DFT results

Al8C3N4 (R-3m), As_Al center (next to 1 N), site fraction 1/24; rev-vdW-DF2; density of states within about 0.4 eV of the Fermi level 0.126 states/eV per atom
MnFeCo3NiPd2 (C2/m); DFT-PBEsol; density of states within about 0.4 eV of the Fermi level 1.124 states/eV per atom; spin polarisation near the Fermi level -28.08 %; largest spin moment on one atom 3.109 μB; energy of mixing from MnFeCo3Ni3 and MnFeCo3Pd3 in the C2/m structure 11.14 meV/atom
NbMo2ReS8 (Pmm2); GFN1-xTB (tight binding) (remark: doubtful: it relaxed to a cell whose proportions differ from the given one's by over 8%); density of states within about 0.4 eV of the Fermi level 0.533 states/eV per atom
In3Zn4Sr2Ge (C222); DFT-r2SCAN; density of states within about 0.4 eV of the Fermi level 0.339 states/eV per atom
Al4PtSi (P4/mmm); LAK; density of states within about 0.4 eV of the Fermi level 0.261 states/eV per atom
Ga2Mn (P6/mmm); DFT-HSE06; density of states within about 0.4 eV of the Fermi level 0.333 states/eV per atom; highest zone-centre vibration of the computed cell 221.5 cm⁻¹; largest spin moment on one atom 4.513 μB
GaNiAuPt (P4/mmm), 2/2 superlattice; HSE03 (remark: doubtful); density of states within about 0.4 eV of the Fermi level 0.471 states/eV per atom
Ni2MgP2 (Fmmm); HSE12; density of states within about 0.4 eV of the Fermi level 0.272 states/eV per atom
VTaN (P3m1), neutral N_i center, calculated in a cell of 27 atoms; HSEsol; density of states within about 0.4 eV of the Fermi level 0.417 states/eV per atom
ScTeS (Cmcm); DFT-r2SCAN; density of states within about 0.4 eV of the Fermi level 0.266 states/eV per atom
LaCu10In (Pmmm); SCAN+rVV10; density of states within about 0.4 eV of the Fermi level 0.383 states/eV per atom
ReAl12 (Im-3), In substituting for Al, 8.33% In; WC; density of states within about 0.4 eV of the Fermi level 0.260 states/eV per atom
Ag6SeO6 (R-3), -2% isotropic strain within the (11-20) plane; DFT-PBEsol; density of states within about 0.4 eV of the Fermi level 0.223 states/eV per atom; energy relative to the unstrained cell 2.996 meV/atom; mean in-plane stress, positive in tension -1.713 GPa
WPt2 (Immm), Na substituting for W, 1 in 9; DFT-r2SCAN; density of states within about 0.4 eV of the Fermi level 0.506 states/eV per atom
L12 PtFe3 (Pm-3m), In_Fe center, site fraction 1/24; HSE12 (remark: doubtful: the cells may be in different spin or electronic states, so their differences needn't come from the stated change); density of states within about 0.4 eV of the Fermi level 0.296 states/eV per atom; spin polarisation near the Fermi level -43.87 %; net spin moment of the cell 73.95 μB
Al4AuNi7 (Pm); DFT-r2SCAN; density of states within about 0.4 eV of the Fermi level 0.531 states/eV per atom
TiCu3Al8 (C222), at 3 GPa; DFT-HSE06; density of states within about 0.4 eV of the Fermi level 0.282 states/eV per atom
AuMn3W2 (P6_3/mmc); DFT-r2SCAN; density of states within about 0.4 eV of the Fermi level 1.101 states/eV per atom; spin polarisation near the Fermi level 41.76 %; largest spin moment on one atom 0.996 μB
Nb2ZrN3 (R32); DFT (LDA); density of states within about 0.4 eV of the Fermi level 0.340 states/eV per atom
A15 Mo3Ge (Pm-3n), Mg_Ge center, site fraction 1/8; HISS; density of states within about 0.4 eV of the Fermi level 0.380 states/eV per atom
PdCo (P3m1); vdW-DF-C09; density of states within about 0.4 eV of the Fermi level 1.102 states/eV per atom; spin polarisation near the Fermi level -51.28 %; largest spin moment on one atom 1.820 μB; vs experiment: PdCo (phase not stated): ordered moment = 2 μB (for Co, neutron diffraction)
RhNbAs (Pnma); DFT (LDA); density of states within about 0.4 eV of the Fermi level 0.688 states/eV per atom
GaMnGe (P4/nmm), As_Ga center, site fraction 1/8; TM; density of states within about 0.4 eV of the Fermi level 0.445 states/eV per atom; spin polarisation near the Fermi level -37.97 %; net spin moment of the cell 11.44 μB; largest spin moment on one atom 1.759 μB
Zn7AlSc2Ca2 (P2_1), middle dopant–dopant configuration; DFT-r2SCAN (remark: doubtful: the average over energy may be far from the value at the Fermi level itself, and can even change the other way); density of states within about 0.4 eV of the Fermi level 0.483 states/eV per atom
Ba4LiZn3Ge4 (I-42m); BEEF-vdW; density of states within about 0.4 eV of the Fermi level 0.371 states/eV per atom
Al3N2P (P3m1), [0001], [11-20] shear strain component = +1.5%; DFT (LDA); density of states within about 0.4 eV of the Fermi level 0.056 states/eV per atom
ZrNiP2 (P4/nmm), Sb_P center (8-fold site), site fraction 1/16; DFT (LDA); density of states within about 0.4 eV of the Fermi level 0.500 states/eV per atom
ZnZr4O2 (P2_1/m); DFT-HSE06; density of states within about 0.4 eV of the Fermi level 0.381 states/eV per atom
In2Pd9Sb (P4/mmm), neutral In_Pd center (site 4 of 4), calculated in a cell of 24 atoms; r²SCAN+D3(BJ); density of states within about 0.4 eV of the Fermi level 0.305 states/eV per atom
Zr4ZnN3 (P63/mmc), neutral Zn interstitial, 48-atom cell; GAM; density of states within about 0.4 eV of the Fermi level 0.324 states/eV per atom
cubic MoBaO3; DFT (LDA); density of states within about 0.4 eV of the Fermi level 0.373 states/eV per atom
IrSc2O6 (P4_2/mnm), neutral Sc_Ir center, calculated in a cell of 36 atoms; DFT-PBEsol (remark: doubtful: the average over energy may be far from the value at the Fermi level itself, and can even change the other way); density of states within about 0.4 eV of the Fermi level 0.503 states/eV per atom